Ca3AlN3 [#123], +2% uniaxial strain parallel to [001]
functional: PET-OMAD-S (machine-learned potential)
mean atomic volume: 16.0 A^3/atom

Fe5Pt4Ni [#47]
functional: DFT-PBEsol
density: 14.37 g/cm3
average nearest-neighbor distance: 2.564 Å
lattice parameter along the a axis: 2.659 Å
b lattice parameter: 3.676 Å
c: 13.22 Å
average Fe-site bond length (12 nearest neighbors): 2.635 Å

Gd2Re3B6 (001) surface [#15], terminated by half a layer of Re over Gd
functional: DFT (r2SCAN)
outward shift δz of outer Re atoms with respect to mid-slab: -0.30 Å

SnAs4Se7 [P-3m1]
functional: r²SCAN with spin–orbit coupling
remark: The undoped crystal's own electrons and holes change the coefficient by 10 μV/K or more up to 10¹⁸ per cm³ at 300 K, up to 10¹⁹ at 600 K and up to 10²⁰ at 900 K, and the second set's often at heavier doping and lower temperature too. Those values, of which some even have their sign reversed, hang on the gap, and on giving electrons and holes the same relaxation time. r2SCAN usually makes a gap too narrow. HSE06 gives these bands a gap of 0.42 eV
300 K conductivity-to-relaxation-time ratio (undoped): 0.0091 ×10¹⁸ per Ω m s
600 K conductivity-to-relaxation-time ratio (undoped): 0.34 ×10¹⁸ per Ω m s
900 K conductivity-to-relaxation-time ratio (undoped): 1.3 ×10¹⁸ per Ω m s

(SnO2)0.64(ZrO2)0.3(ZnO)0.06 glass
functional: r²SCAN+rVV10
remark: a learned potential made the glass
density: 6.11 g/cm3

Zr2FeP [#11]
functional: DFT (r2SCAN)
Bader volume averaged over Zr sites: 14.9 Å3
Bader volume averaged over Fe sites: 18.1 Å3
Bader volume averaged over P sites: 20.6 Å3

CaCoP [#12]
functional: DFT (r2SCAN)
V_zz at the Ca nucleus: -2.07 ×10²¹ V/m²
calcium electric field gradient (EFG) asymmetry parameter: 0.56
magnitude of the Ca quadrupole coupling constant: 2.05 MHz
highest zero-field quadrupole resonance frequency of the Ca nuclei: 0.424 MHz
V_zz at the Co nucleus: -3.39 ×10²¹ V/m²
cobalt electric field gradient (EFG) asymmetry parameter: 0.53

KZnAs [#187]
functional: r²SCAN+rVV10
ΔH_f: -0.58 eV per atom

stage-2 LiC12
functional: r²SCAN+rVV10
imaginary dielectric function ε_2 (interband only) at 3 eV: 2.5
imaginary dielectric function ε_2 (interband only) at 5 eV: 3.3

MgCd5SeTe5 [#6], As_{Te} (site 1 of 5), on 1 of 10 sublattice sites
functional: optB88-vdW
energy of substitution: 1.39 eV

ZrO2 [#29], Y_{Zr}
functional: r²SCAN with HSE06 band edges
(0/−) thermodynamic transition level above the valence band edge: 0.73 eV
(0/−) thermodynamic transition level below the conduction band edge: 4.76 eV

HfZr2Ni4Sb4 [#121]
functional: DFT (r2SCAN)
magnitude of the Zr quadrupole coupling constant: 4.31 MHz
highest zero-field quadrupole resonance frequency of the Zr nuclei: 1.29 MHz
V_zz at the Ni nucleus: -2.49 ×10²¹ V/m²
nickel electric field gradient (EFG) asymmetry parameter: 0.11
magnitude of the Ni quadrupole coupling constant: 9.75 MHz
highest zero-field quadrupole resonance frequency of the Ni nuclei: 4.88 MHz

CsYbS2 [R-3m]
functional: r²SCAN+rVV10
plasma frequency: 0.62 eV
v_F,rms: 1.03 ×10⁵ m/s
resistivity–mean free path product (ρλ): 180 ×10⁻¹⁶ Ω m²
minimum unscreened plasma frequency: 0.21 eV
maximum Drude plasma frequency: 0.74 eV
resistivity scaling figure of merit ρλ for the best axis: 128 ×10⁻¹⁶ Ω m²

Ca2HfRuO6 [P21/c]
functional: hybrid DFT (HSE06)
optical permittivity ε_opt: 5.03
RI: 2.24
birefringence: 0.026
sub-bandgap reflectance: 0.147
electronic polarizability: 16.5 Å³ per formula unit

Ti2Mo3 [#166], in the V2Mo3 lattice
functional: hybrid DFT (HSE06)
density of electronic states g(E) within roughly 0.2 eV on either side of the Fermi level: 0.653 states/eV per atom

Sr2Ir4SbAs3 [#115]
functional: DFT (r2SCAN)
total DOS at the Fermi energy calculated with SOC: 0.43 per eV per atom

CaCo2GeO6 [#148]
functional: r²SCAN+rVV10
bulk modulus B_0: 138 GPa

ZnO-In2O3-SnO2 glass (molar ratio 83.9:7.5:8.6)
functional: r²SCAN with HSE06's shift
remark: a learned potential made the glass
refractive index at a wavelength of 633 nm: 2.108

Ca2CrH6 [#225]
functional: hybrid DFT (HSE06)
calculated E_gap: 0.64 eV

In2PTe [P4/mmm]
functional: DFT (LDA)
mean atomic volume: 24.3 A^3/atom

ZrSiCSn [P3m1]
functional: DFT (r2SCAN)
lowest zone-center optical phonon frequency (negative if imaginary): 17.73 cm-1

Lu3ScN2O3 [#8]
functional: DFT-PBEsol
mean atomic volume: 13.8 A^3/atom

ScAsS3 [Pnma], holes
functional: r²SCAN with spin–orbit coupling
remark: The undoped crystal's own electrons and holes change the coefficient by 10 μV/K or more up to 10¹⁸ per cm³ at 900 K, and the second set's often at heavier doping and lower temperature too. Those values hang on the gap, and on giving electrons and holes the same relaxation time. r2SCAN usually makes a gap too narrow. HSE06 gives these bands a gap of 1.58 eV
largest ratio of power factor to scattering time at 300 K: 8.7 ×10¹⁰ W/(m K² s)
largest ratio of power factor to scattering time at 600 K: 16 ×10¹⁰ W/(m K² s)
largest ratio of power factor to scattering time at 900 K: 22 ×10¹⁰ W/(m K² s)

SrZnOSe [P63mc]
functional: DFT (r2SCAN)
V_zz at the Sr nucleus: 9.85 ×10²¹ V/m²
strontium electric field gradient (EFG) asymmetry parameter: 0.00
magnitude of the Sr quadrupole coupling constant: 72.7 MHz
highest zero-field quadrupole resonance frequency of the Sr nuclei: 12.1 MHz
V_zz at the Zn nucleus: -7.12 ×10²¹ V/m²
zinc electric field gradient (EFG) asymmetry parameter: 0.00